Calculated properties

At the r²SCAN+rVV10 level, C24H34CoN2O10 (P-1) shows an electrons per atom (filled shells, C 2p) of 2.6, a band centre from the valence band top (filled shells, C 2p) of -5.73 eV, an electrons per atom (filled shells, O 2p) of 4.7 and a band centre from the valence band top (filled shells, O 2p) of -4.91 eV.
According to DFT-r2SCAN, hexagonal TaNiOs (P63/mmc, #194) has a shear modulus of 137 GPa and a Young's modulus of 356 GPa.
At the DFT-PBEsol level, Ba2CoAuN (P4/mmm) (+1% biaxial strain in the (001) plane) shows a density of states within about 0.2 eV of the Fermi level of 0.466 states/eV per atom, an energy relative to the unstrained cell of 1.808 meV/atom and a mean in-plane stress, positive in tension of 1.353 GPa.
At the r²SCAN+U level, trigonal BiFeSbO6 (P-3, #147) (at 300 kelvin) shows a median free path (heat carriers) of 68 nm, a median speed (heat carriers) of 2.8 km/s and a median lifetime (heat carriers) of 21 ps.
At the r²SCAN+rVV10 level, ScCl3(0001) grown on CaTe(100) shows a work of separation of 0.194 J/m², a shortest distance across of 3.77 Å and an interface dipole of -0.0464 eV.
According to DFT-r2SCAN, a neutral Ho vacancy in HoCuSb2 (P4/nmm) (Ho-rich) has a unrelaxed formation energy of 3.83 eV and a change of net moment without 4f moments of 0.0 μB.
At the optPBE-vdW level, orthorhombic Cs2KMoBr3Cl3 (Fmm2, #42) shows a largest spin moment on one atom of 2.445 μB.
According to DFT-r2SCAN, tetragonal Mg2TiO4 has a percent change of axes for 1 percent of volume (a) of 0.33 and a percent change of axes for 1 percent of volume (c) of 0.34.
At the r²SCAN+rVV10 level, Ta(110) grown on AgAuF4(100) (remark: this method failed a lab check: work of separation) shows a work of separation of 5.25 J/m².
According to DFT-HSE06, tetragonal Cs2V5O13 (I4mm, #107) has a sizes of the largest moments within atomic spheres (V) of 0.64 μB.
According to DFT-HSE06, monoclinic ordered LiIn0.5Al0.5SeS (C2, #5) has a lowest optical phonon at the zone centre (negative if imaginary) of 83.50 cm⁻¹.
At the WC level, monoclinic Sc2VC2 (C2/c, #15) shows a computed band gap of 0.00 eV.
According to DFT-r2SCAN, orthorhombic Ca4PdAg3 (Pmm2, #25) has a states at the Fermi level per eV per atom of its element (Ca 3d) of 0.39, a states at the Fermi level per eV per atom of its element (Pd 4d) of 0.096 and a states at the Fermi level per eV per atom of its element (Ag 4d) of 0.024.
According to DFT-r2SCAN, rhombohedral CaTcF6 (R-3, #148) has a distance to the next valence band of its spin of 0.00 eV.
According to DFT-PBEsol, monoclinic GeO2 (C2/m, #12) has an electron effective mass of 0.54 electron masses.
At the DFT-r2SCAN level, monoclinic Pd2Al5 (C2/c, #15) (remark: metallic, and in good metals electrons carry most of the heat) shows a bulk over shear modulus of 2.12, a longitudinal sound speed of 6.23 km/s, a transverse sound speed of 3.35 km/s, a mean sound speed of 3.74 km/s, a Debye temperature of 443 K and a minimum lattice thermal conductivity of 1.1 W/(m K).
At the DFT-r2SCAN level, monoclinic ordered ZnSnAs0.5P1.5 (C2, #5) shows a shear modulus of 42 GPa and a Young's modulus of 104.1 GPa.
At the DFT-r2SCAN level, orthorhombic CaLa2NpN4 (Fmm2, #42) shows a field gradient Vzz (Ca) of 3.84 ×10²¹ V/m², a field gradient's asymmetry (Ca) of 0.28, a quadrupole coupling size (Ca) of 3.79 MHz, a highest NQR line (Ca) of 0.806 MHz, a field gradient Vzz (La) of -3.77 ×10²¹ V/m² and a field gradient's asymmetry (La) of 0.76.
At the EAM (force field) level, tetragonal Ta2Au (P4/nmm, #129) (remark: doubtful: it relaxed to a cell whose proportions differ from the given one's by over 8%) shows a volume of 18.2 Å³ per atom.
According to r²SCAN+rVV10, KNa2RuCl6 (R3) has an electron density of states mass of 15 m_e, an effective density of conduction states at 300 K of 1.5e+21 per cm³, a distance to the next conduction band of its spin of 1.26 eV, a hole mass of 8.7 m_e, a hole density of states mass of 8.8 m_e and an effective density of valence states at 300 K of 6.6e+20 per cm³.
According to DFT-r2SCAN, Au(001) contact on GaAs(001) with As replaced by S at the interface (1.56 x 10^14 cm^-2) (remark: a lone dopant may differ; an idealized interface; this method failed its lab check on Si and Ge) has an electron barrier of 0.29 eV and a hole barrier of 0.67 eV.
At the DFT-r2SCAN level, PrCo2As2 (I4/mmm) shows an interband ε2 (0.5 eV) of 32, an interband ε2 (0.75 eV) of 31, an interband ε2 (1 eV) of 25, an interband ε2 (1.25 eV) of 21, an interband ε2 (1.5 eV) of 16 and an interband ε2 (2 eV) of 14.
According to DFT-r2SCAN, hexagonal LiBa2CuP2 (P-6m2, #187) has an electron effective mass of 0.59 electron masses.
According to DFT-PBEsol, cubic BaCaAuSb (F-43m, #216) (remark: doubtful) has a mean electronic relative permittivity of 29.17 and a long-wavelength refractive index (mean over directions) of 5.401.
According to DFT-r2SCAN, tetragonal Ca2IrZn3Ge4 (P-4m2, #115) has a unscreened plasma energy of free electrons of 5.01 eV, a least unscreened plasma energy over polarisations of 3.50 eV, a lowest plasmon of 14.81 eV, a plasmonic quality −ε1/ε2 at 633 nm of 0.26, a sunlight absorbed by an opaque piece of 37 % and a daylight through a 10 nm film of 33 %.
At the DFT-r2SCAN level, Sc2Rh3Zn (P-3m1) shows a shear modulus of 67.2 GPa, a Young's modulus of 177 GPa, a Poisson ratio of 0.32, a density of 8.40 g/cm³, a hydrostatic bulk modulus of 161 GPa and a universal anisotropy index of 0.02.
At the r²SCAN+rVV10 level, Sr2GeBr6 (P21/c) shows a mean Bader basin volume (Sr) of 19.5 Å³, a mean Bader basin volume (Ge) of 16.9 Å³ and a mean Bader basin volume (Br) of 36.2 Å³.
According to DFT-r2SCAN, G-phase Zr6Ni7Al16 (remark: metallic, and in good metals electrons carry most of the heat) has a bulk over shear modulus of 1.41, a longitudinal sound speed of 7.20 km/s, a transverse sound speed of 4.35 km/s, a mean sound speed of 4.81 km/s, a Debye temperature of 581 K and a minimum lattice thermal conductivity of 1.5 W/(m K).
According to DFT-HSE06, Cu vacancy in CuAuGa2O4 (P-6m2) has a transition level above valence band (0/-1) of 0.06 eV and a transition level below conduction band (0/-1) of 1.43 eV.
According to DFT-r2SCAN, ScNiSn (P-62m) has a permittivity at 633 nm (ε1) of 4.1 and a permittivity at 633 nm (ε2) of 24.
At the TM level, TlScF6 (R-3) (+3.6% uniaxial strain along [0001]) shows an energy relative to the unstrained cell of 2.367 meV/atom and a uniaxial stress, positive in tension of 1.658 GPa.
According to mBEEF, orthorhombic RuIr3Si2 (Pmc21, #26) (remark: doubtful: it includes the strain energy of another functional's geometry) has a formation energy of -0.46 eV per atom.